Within HSE06, Ni2SbTe2 (P63/mmc) is found to have a calculated energy band gap of 0.00 eV.
ZnAs2O4 (P21/c) was studied in HSE06, where its calculated energy band gap equals 4.86 eV.